Compound; Symmetry; Method; PDOS(E_F) of yttrium 4d orbitals per eV per atom of Y; PDOS(E_F) of zirconium 4d orbitals per eV per atom of Zr; PDOS(E_F) of copper 3d orbitals per eV per atom of Cu
orthorhombic YZrCu; Cmcm, orthorhombic; DFT-r2SCAN; 1.20; 1.34; 0.083